PbSnO3 (space group #87) was studied in MACE-MPA-0 (machine-learned potential), where its unit-cell volume (Z = 8) equals 712.0 Å³.
L10 VPt was studied in PBEsol, where its unit-cell volume (2 atoms) equals 27.54 Å³.